Computed values

r2SCAN+rVV10 gives SrThN2 (I41/amd) a magnetic moment per formula unit of 0.00 μB.